## Rb5Hf2F13 (rubidium hafnium fluoride) in #12
DFT (r2SCAN) results
Vzz(Hf): 13.3 ×10²¹ V/m²
EFG asymmetry parameter η at the Hf site: 0.85
magnitude of the Hf quadrupole coupling constant: 1085 MHz
highest Hf NQR frequency: 215 MHz

## La-Cu-Ga compound LaCuGa3 in #107
DFT (r2SCAN) results
Vzz(La): 5.90 ×10²¹ V/m²
EFG asymmetry parameter η at the La site: 0.00
magnitude of the La quadrupole coupling constant: 29.4 MHz
highest La NQR frequency: 6.30 MHz
Vzz(Cu): -0.54 ×10²¹ V/m²
EFG asymmetry parameter η at the Cu site: 0.00

## Sr-Zn-Al compound SrZn3Al2 in #63
DFT (r2SCAN) results
Vzz(Sr): 2.16 ×10²¹ V/m²
EFG asymmetry parameter η at the Sr site: 0.21
magnitude of the Sr quadrupole coupling constant: 15.9 MHz
highest Sr NQR frequency: 2.65 MHz
Vzz(Al): 0.95 ×10²¹ V/m²
EFG asymmetry parameter η at the Al site: 0.07

## Sc-Ni-Zn compound Sc5Ni4Zn in #123
DFT (r2SCAN) results
Vzz(Zn): -0.47 ×10²¹ V/m²
EFG asymmetry parameter η at the Zn site: 0.00
magnitude of the Zn quadrupole coupling constant: 1.39 MHz
highest Zn NQR frequency: 0.418 MHz

## ScGeTe3 in #11
r²SCAN+rVV10 results
Vzz(Sc): -0.97 ×10²¹ V/m²
EFG asymmetry parameter η at the Sc site: 0.11
magnitude of the Sc quadrupole coupling constant: 5.16 MHz
highest Sc NQR frequency: 1.10 MHz
Vzz(Ge): 2.98 ×10²¹ V/m²
EFG asymmetry parameter η at the Ge site: 0.05

## GeV4S8 in #119
DFT (r2SCAN) results
Vzz(Ge): 0.29 ×10²¹ V/m²
EFG asymmetry parameter η at the Ge site: 0.00
magnitude of the Ge quadrupole coupling constant: 1.36 MHz
highest Ge NQR frequency: 0.226 MHz
Vzz(V): -1.99 ×10²¹ V/m²
EFG asymmetry parameter η at the V site: 0.39

## Y-Pd-Al compound Y2PdAl in #123
DFT (r2SCAN) results
Vzz(Y): 2.07 ×10²¹ V/m²
EFG asymmetry parameter η at the Y site: 0.54
Vzz(Pd): 3.70 ×10²¹ V/m²
EFG asymmetry parameter η at the Pd site: 0.00
magnitude of the Pd quadrupole coupling constant: 59.1 MHz
highest Pd NQR frequency: 17.7 MHz

## Ti-Cu-Ga compound TiCuGa in #74
DFT (r2SCAN) results
Vzz(Ti): 0.50 ×10²¹ V/m²
EFG asymmetry parameter η at the Ti site: 0.45
magnitude of the Ti quadrupole coupling constant: 2.99 MHz
highest Ti NQR frequency: 0.628 MHz
Vzz(Cu): -2.95 ×10²¹ V/m²
EFG asymmetry parameter η at the Cu site: 0.66

## Sc2HfAlN (scandium hafnium aluminum nitride) in #123
DFT (r2SCAN) results
Vzz(N): -0.55 ×10²¹ V/m²
EFG asymmetry parameter η at the N site: 0.00
magnitude of the N quadrupole coupling constant: 0.274 MHz
highest N NQR frequency: 0.205 MHz

## NpCl3 (neptunium trichloride) in #176
r²SCAN+U results
Vzz(Cl): -4.76 ×10²¹ V/m²
EFG asymmetry parameter η at the Cl site: 0.53
magnitude of the Cl quadrupole coupling constant: 9.39 MHz
highest Cl NQR frequency: 4.91 MHz

## HfZrO4 in P21/c
DFT (r2SCAN) results
Vzz(Hf): 15.5 ×10²¹ V/m²
EFG asymmetry parameter η at the Hf site: 0.86
magnitude of the Hf quadrupole coupling constant: 1261 MHz
highest Hf NQR frequency: 249 MHz
Vzz(Zr): 7.36 ×10²¹ V/m²
EFG asymmetry parameter η at the Zr site: 0.65

## TlI-type tin monosulfide
r²SCAN+rVV10 results
Vzz(Sn): -16.8 ×10²¹ V/m²
EFG asymmetry parameter η at the Sn site: 0.08
Vzz(S): 0.063 ×10²¹ V/m²
EFG asymmetry parameter η at the S site: 0.90
magnitude of the S quadrupole coupling constant: 0.105 MHz
highest S NQR frequency: 0.059 MHz